Within DFT-r2SCAN, Hf8Ti16TlC16S12 (P-6m2) is found to have a cell volume V of 779.6 Å³, a number of formula units Z of 1 and a volume per atom of 14.71 Å³. RhPoBr (C2/m) was studied in optB88-vdW, where its unit cell volume equals 328.7 Å³, its number of formula units Z equals 4 and its volume per atom equals 27.39 Å³. CdPbSeTe (P3m1) was studied in MACE-MPA-0 (machine-learned potential), where its unit cell volume (4 atoms) equals 151.9 Å³. SrTiO2 (P4/nmm) was studied in r2SCAN+U, where its volume of the unit cell equals 704.2 Å³, its number of atoms in the cell equals 48 and its volume per atom equals 14.67 Å³. Within DFT-r2SCAN, RbVCl3 (P63/mmc) (remark: not the ground state; doubtful: the run may have ended in a false, metastable or unconverged electronic or spin state) is found to have a unit-cell volume (10 atoms) of 251.1 Å³ and a volume per atom of 25.11 Å³. Within GFN1-xTB (tight binding), GaAl5As6 (Pmm2) is found to have a volume of the conventional unit cell (12 atoms) of 264.7 Å³. Ba5In2Sb (I4/mcm) was studied in DFT-r2SCAN, where its unit cell volume equals 1397 Å³ and its number of atoms in the cell equals 32. Within r2SCAN+U, MgNi3(P2O7)2 (P21/c) is found to have a unit cell volume (Z = 2) of 460.7 Å³. Within PBE+D3(BJ), CdI2-type HfSe2 is found to have a volume of the unit cell of 72.63 Å³ and a number of formula units Z of 1. LiNi2Si (Fm-3m) was studied in DFT-r2SCAN, where its cell volume V equals 165.1 Å³, its number of atoms in the cell equals 16 and its volume per atom equals 10.32 Å³. Within DFT-PBE, InTe (Fm-3m) is found to have a cell volume of 245.8 Å³ and a number of formula units Z of 4. Mg2Pd2Sn (Immm) was studied in HISS, where its cell volume (Z = 2) equals 187.0 Å³ and its volume per atom equals 18.70 Å³. ThBeB3 (P4/mbm) was studied in DFT-PBEsol, where its cell volume V equals 234.8 Å³, its number of atoms in the cell equals 20 and its volume per atom equals 11.74 Å³. Within DFT-r2SCAN, BaZn2 (C2/c) is found to have a unit cell volume of 309.1 Å³ and a number of formula units Z of 4. YCd4O(BO3)3 (Cm) was studied in vdW-DF-cx, where its unit cell volume (36 atoms) equals 426.6 Å³. Hf4Ge4SeS3 (I4mm) was studied in DFT-PBEsol, where its unit cell volume equals 414.9 Å³, its number of atoms in the cell equals 24 and its volume per atom equals 17.29 Å³. VBrCl (P3m1) was studied in r2SCAN+rVV10, where its cell volume equals 69.27 Å³ and its number of formula units Z equals 1. Within r2SCAN+rVV10, K2HfAs2 (Ibam) is found to have a unit-cell volume of 659.6 Å³ and a number of atoms in the cell of 20. Mg2CdZnSe4 (P3m1) was studied in PET-OMat-S (machine-learned potential), where its cell volume V equals 214.8 Å³ and its number of formula units Z equals 1. Within DFT (LDA), MgZnInSn (P3m1) is found to have a cell volume (Z = 1) of 91.52 Å³. antifluorite Li2Se (Fm-3m) was studied in SCAN, where its volume of the conventional unit cell (Z = 4) equals 212.2 Å³. Within BLYP+D3(BJ), zinc blende HgSe (F-43m) is found to have a cell volume (Z = 4) of 232.2 Å³ and a volume per atom of 29.02 Å³. Within DFT-r2SCAN, MgHfZnCd (Amm2) is found to have a volume of the conventional unit cell (Z = 4) of 304.8 Å³ and a volume per atom of 19.05 Å³. Within DFT-PBE, SiC (P6_3/mmc) is found to have a unit cell volume (4 atoms) of 34.12 Å³.